Computed values

HISS predicts that MgPb4S5 (space group R-3m) (at 0.5 GPa) has a calculated minimum vertical band gap of 1.213 eV. r2SCAN+rVV10 predicts that OTeZr (space group P4/nmm) has a specific isochoric heat capacity c_v at T = 298 K of 0.275 J/g·K.